Computed values

Pt7ScSr2P3 [I-4m2, No. 119] / r²SCAN / Drude plasma energy ħΩ_p: 2.47 eV / root-mean-square Fermi velocity: 3.75 ×10⁵ m/s / resistivity–mean free path product (ρλ): 31.6 ×10⁻¹⁶ Ω m² / minimum plasma frequency: 1.27 eV / plasma frequency along the direction where it is highest: 2.89 eV / ρ_0λ along the best axis: 23.3 ×10⁻¹⁶ Ω m²
In6RhCa2 [P-3m1, No. 164] / r²SCAN / Drude plasma energy ħΩ_p: 4.36 eV / root-mean-square Fermi velocity: 5.90 ×10⁵ m/s / resistivity–mean free path product (ρλ): 16.5 ×10⁻¹⁶ Ω m² / minimum plasma frequency: 4.16 eV / plasma frequency along the direction where it is highest: 4.74 eV / ρ_0λ along the best axis: 14.2 ×10⁻¹⁶ Ω m²
SrCa4Zn2 [P21/m] / r²SCAN / Drude plasma energy ħΩ_p: 2.15 eV / root-mean-square Fermi velocity: 2.83 ×10⁵ m/s / resistivity–mean free path product (ρλ): 33.1 ×10⁻¹⁶ Ω m² / minimum plasma frequency: 1.93 eV / plasma frequency along the direction where it is highest: 2.31 eV / ρ_0λ along the best axis: 29.6 ×10⁻¹⁶ Ω m²
Sn3In [P2_1/m, No. 11] / r²SCAN / Drude plasma energy ħΩ_p: 6.36 eV / root-mean-square Fermi velocity: 9.71 ×10⁵ m/s / resistivity–mean free path product (ρλ): 12.5 ×10⁻¹⁶ Ω m² / minimum plasma frequency: 5.54 eV / plasma frequency along the direction where it is highest: 7.04 eV / ρ_0λ along the best axis: 10.3 ×10⁻¹⁶ Ω m²
Ru4ThB4 [I4_1/acd, No. 142] / r²SCAN / Drude plasma energy ħΩ_p: 1.44 eV / root-mean-square Fermi velocity: 2.71 ×10⁵ m/s / resistivity–mean free path product (ρλ): 76.2 ×10⁻¹⁶ Ω m² / minimum plasma frequency: 1.24 eV / plasma frequency along the direction where it is highest: 1.76 eV / ρ_0λ along the best axis: 64.1 ×10⁻¹⁶ Ω m²
GaAu14Pd [Amm2, No. 38] / r²SCAN / Drude plasma energy ħΩ_p: 5.42 eV / root-mean-square Fermi velocity: 8.13 ×10⁵ m/s / resistivity–mean free path product (ρλ): 15.0 ×10⁻¹⁶ Ω m² / minimum plasma frequency: 5.24 eV / plasma frequency along the direction where it is highest: 5.70 eV / ρ_0λ along the best axis: 14.2 ×10⁻¹⁶ Ω m²
Ba2Ag3ZnIn4 [P-4m2] / r²SCAN / Drude plasma energy ħΩ_p: 4.42 eV / root-mean-square Fermi velocity: 6.00 ×10⁵ m/s / resistivity–mean free path product (ρλ): 16.0 ×10⁻¹⁶ Ω m² / minimum plasma frequency: 3.03 eV / plasma frequency along the direction where it is highest: 4.97 eV / ρ_0λ along the best axis: 12.4 ×10⁻¹⁶ Ω m²
Zr7Bi [Fm-3m] / r²SCAN / Drude plasma energy ħΩ_p: 4.45 eV / root-mean-square Fermi velocity: 3.59 ×10⁵ m/s / resistivity–mean free path product (ρλ): 9.99 ×10⁻¹⁶ Ω m²
Zn4NbSc [F-43m, No. 216] / r²SCAN / Drude plasma energy ħΩ_p: 3.35 eV / root-mean-square Fermi velocity: 4.54 ×10⁵ m/s / resistivity–mean free path product (ρλ): 21.4 ×10⁻¹⁶ Ω m² / charge-current spin polarization P_j: -28 %
MnNi2 [I41/amd] / r²SCAN / Drude plasma energy ħΩ_p: 5.14 eV / root-mean-square Fermi velocity: 4.81 ×10⁵ m/s / resistivity–mean free path product (ρλ): 10.3 ×10⁻¹⁶ Ω m² / minimum plasma frequency: 4.82 eV / plasma frequency along the direction where it is highest: 5.30 eV / ρ_0λ along the best axis: 8.96 ×10⁻¹⁶ Ω m²
PtSrBa2 [Pnna, No. 52] / r²SCAN / Drude plasma energy ħΩ_p: 1.49 eV / root-mean-square Fermi velocity: 3.12 ×10⁵ m/s / resistivity–mean free path product (ρλ): 75.0 ×10⁻¹⁶ Ω m² / minimum plasma frequency: 1.32 eV / plasma frequency along the direction where it is highest: 1.77 eV / ρ_0λ along the best axis: 51.2 ×10⁻¹⁶ Ω m²
Pd4Mg4Y3 [Immm, No. 71] / r²SCAN / Drude plasma energy ħΩ_p: 3.59 eV / root-mean-square Fermi velocity: 4.46 ×10⁵ m/s / resistivity–mean free path product (ρλ): 18.3 ×10⁻¹⁶ Ω m² / minimum plasma frequency: 3.25 eV / plasma frequency along the direction where it is highest: 3.90 eV / ρ_0λ along the best axis: 15.2 ×10⁻¹⁶ Ω m²
MnCuSrSe3 [Cmcm, No. 63] / r²SCAN / Drude plasma energy ħΩ_p: 1.86 eV / root-mean-square Fermi velocity: 2.52 ×10⁵ m/s / resistivity–mean free path product (ρλ): 38.5 ×10⁻¹⁶ Ω m² / minimum plasma frequency: 1.58 eV / plasma frequency along the direction where it is highest: 2.10 eV / ρ_0λ along the best axis: 31.2 ×10⁻¹⁶ Ω m²
AlTi2Si2 [P4/mbm, No. 127] / r²SCAN / Drude plasma energy ħΩ_p: 3.03 eV / root-mean-square Fermi velocity: 3.26 ×10⁵ m/s / resistivity–mean free path product (ρλ): 18.8 ×10⁻¹⁶ Ω m² / minimum plasma frequency: 2.92 eV / plasma frequency along the direction where it is highest: 3.24 eV / ρ_0λ along the best axis: 16.8 ×10⁻¹⁶ Ω m²
Ni9TiSc2 [P4/mmm, No. 123] / r²SCAN / Drude plasma energy ħΩ_p: 3.32 eV / root-mean-square Fermi velocity: 2.65 ×10⁵ m/s / resistivity–mean free path product (ρλ): 16.7 ×10⁻¹⁶ Ω m² / minimum plasma frequency: 3.24 eV / plasma frequency along the direction where it is highest: 3.36 eV / ρ_0λ along the best axis: 15.7 ×10⁻¹⁶ Ω m²
Ta3V3Pt2 [R32] / r²SCAN / Drude plasma energy ħΩ_p: 2.61 eV / root-mean-square Fermi velocity: 2.31 ×10⁵ m/s / resistivity–mean free path product (ρλ): 18.6 ×10⁻¹⁶ Ω m² / minimum plasma frequency: 2.55 eV / plasma frequency along the direction where it is highest: 2.64 eV / ρ_0λ along the best axis: 18.3 ×10⁻¹⁶ Ω m²
Fe5NbHf2B2 [P4/mbm, No. 127] / r²SCAN / Drude plasma energy ħΩ_p: 1.79 eV / root-mean-square Fermi velocity: 2.80 ×10⁵ m/s / resistivity–mean free path product (ρλ): 46.8 ×10⁻¹⁶ Ω m² / minimum plasma frequency: 1.69 eV / plasma frequency along the direction where it is highest: 1.97 eV / ρ_0λ along the best axis: 43.1 ×10⁻¹⁶ Ω m²
RhNb8Ti2 [C2/m, No. 12] / r²SCAN / Drude plasma energy ħΩ_p: 3.99 eV / root-mean-square Fermi velocity: 2.82 ×10⁵ m/s / resistivity–mean free path product (ρλ): 9.48 ×10⁻¹⁶ Ω m² / minimum plasma frequency: 3.76 eV / plasma frequency along the direction where it is highest: 4.28 eV / ρ_0λ along the best axis: 8.52 ×10⁻¹⁶ Ω m²
Co2CaP2 [I4/mmm, No. 139] / r²SCAN / Drude plasma energy ħΩ_p: 4.40 eV / root-mean-square Fermi velocity: 4.82 ×10⁵ m/s / resistivity–mean free path product (ρλ): 12.9 ×10⁻¹⁶ Ω m² / minimum plasma frequency: 4.14 eV / plasma frequency along the direction where it is highest: 4.89 eV / ρ_0λ along the best axis: 11.0 ×10⁻¹⁶ Ω m²
Hg [P6/mmm, No. 191] / r²SCAN / Drude plasma energy ħΩ_p: 4.34 eV / root-mean-square Fermi velocity: 11.4 ×10⁵ m/s / resistivity–mean free path product (ρλ): 31.1 ×10⁻¹⁶ Ω m² / minimum plasma frequency: 3.48 eV / plasma frequency along the direction where it is highest: 4.72 eV / ρ_0λ along the best axis: 27.7 ×10⁻¹⁶ Ω m²
Ti2NbMo [F-43m] / r²SCAN / Drude plasma energy ħΩ_p: 6.15 eV / root-mean-square Fermi velocity: 4.92 ×10⁵ m/s / resistivity–mean free path product (ρλ): 6.79 ×10⁻¹⁶ Ω m² / charge-current spin polarization P_j: 31 %
SnCrO4 [I-4m2, No. 119] / r2SCAN+U / Drude plasma energy ħΩ_p: 0.72 eV / root-mean-square Fermi velocity: 2.08 ×10⁵ m/s / resistivity–mean free path product (ρλ): 214 ×10⁻¹⁶ Ω m² / minimum plasma frequency: 0.15 eV / plasma frequency along the direction where it is highest: 0.88 eV / ρ_0λ along the best axis: 146 ×10⁻¹⁶ Ω m²
Pd3Sr2 [Immm, No. 71] / r²SCAN / Drude plasma energy ħΩ_p: 3.03 eV / root-mean-square Fermi velocity: 5.02 ×10⁵ m/s / resistivity–mean free path product (ρλ): 29.5 ×10⁻¹⁶ Ω m² / minimum plasma frequency: 2.59 eV / plasma frequency along the direction where it is highest: 3.24 eV / ρ_0λ along the best axis: 24.5 ×10⁻¹⁶ Ω m²
Ga2Rh5Si [Pbam, No. 55] / r²SCAN / Drude plasma energy ħΩ_p: 2.80 eV / root-mean-square Fermi velocity: 3.16 ×10⁵ m/s / resistivity–mean free path product (ρλ): 21.1 ×10⁻¹⁶ Ω m² / minimum plasma frequency: 2.22 eV / plasma frequency along the direction where it is highest: 3.51 eV / ρ_0λ along the best axis: 14.4 ×10⁻¹⁶ Ω m²
Ba2Ag5AmS6 [C2/m] / r²SCAN / Drude plasma energy ħΩ_p: 0.46 eV / root-mean-square Fermi velocity: 1.13 ×10⁵ m/s / resistivity–mean free path product (ρλ): 319 ×10⁻¹⁶ Ω m² / minimum plasma frequency: 0.27 eV / plasma frequency along the direction where it is highest: 0.66 eV / ρ_0λ along the best axis: 179 ×10⁻¹⁶ Ω m²
In2Sr5Ge [I4/mcm, No. 140] / r²SCAN / Drude plasma energy ħΩ_p: 1.77 eV / root-mean-square Fermi velocity: 2.50 ×10⁵ m/s / resistivity–mean free path product (ρλ): 42.6 ×10⁻¹⁶ Ω m² / minimum plasma frequency: 1.07 eV / plasma frequency along the direction where it is highest: 2.03 eV / ρ_0λ along the best axis: 32.6 ×10⁻¹⁶ Ω m²
CaMg2Cu4 [I4/mmm] / r²SCAN / Drude plasma energy ħΩ_p: 5.68 eV / root-mean-square Fermi velocity: 7.55 ×10⁵ m/s / resistivity–mean free path product (ρλ): 12.6 ×10⁻¹⁶ Ω m² / minimum plasma frequency: 5.28 eV / plasma frequency along the direction where it is highest: 5.86 eV / ρ_0λ along the best axis: 11.8 ×10⁻¹⁶ Ω m²
Sc2GaB2 [Cmmm] / r²SCAN / Drude plasma energy ħΩ_p: 4.07 eV / root-mean-square Fermi velocity: 5.61 ×10⁵ m/s / resistivity–mean free path product (ρλ): 17.7 ×10⁻¹⁶ Ω m² / minimum plasma frequency: 3.34 eV / plasma frequency along the direction where it is highest: 5.07 eV / ρ_0λ along the best axis: 11.8 ×10⁻¹⁶ Ω m²
Au4PtPd [Amm2, No. 38] / r²SCAN / Drude plasma energy ħΩ_p: 6.35 eV / root-mean-square Fermi velocity: 9.06 ×10⁵ m/s / resistivity–mean free path product (ρλ): 11.3 ×10⁻¹⁶ Ω m² / minimum plasma frequency: 5.95 eV / plasma frequency along the direction where it is highest: 6.77 eV / ρ_0λ along the best axis: 9.06 ×10⁻¹⁶ Ω m²
Y5Cu4Au [P4/mmm] / r²SCAN / Drude plasma energy ħΩ_p: 4.91 eV / root-mean-square Fermi velocity: 6.10 ×10⁵ m/s / resistivity–mean free path product (ρλ): 12.7 ×10⁻¹⁶ Ω m² / minimum plasma frequency: 4.41 eV / plasma frequency along the direction where it is highest: 5.14 eV / ρ_0λ along the best axis: 11.3 ×10⁻¹⁶ Ω m²
AgPd14Nb [P4/mmm, No. 123] / r²SCAN / Drude plasma energy ħΩ_p: 3.94 eV / root-mean-square Fermi velocity: 3.39 ×10⁵ m/s / resistivity–mean free path product (ρλ): 12.7 ×10⁻¹⁶ Ω m² / minimum plasma frequency: 3.39 eV / plasma frequency along the direction where it is highest: 4.19 eV / ρ_0λ along the best axis: 12.0 ×10⁻¹⁶ Ω m²
Zn9Co4Zr11 [Cmmm, No. 65] / r²SCAN / Drude plasma energy ħΩ_p: 2.05 eV / root-mean-square Fermi velocity: 2.30 ×10⁵ m/s / resistivity–mean free path product (ρλ): 30.4 ×10⁻¹⁶ Ω m² / minimum plasma frequency: 1.30 eV / plasma frequency along the direction where it is highest: 2.89 eV / ρ_0λ along the best axis: 17.3 ×10⁻¹⁶ Ω m²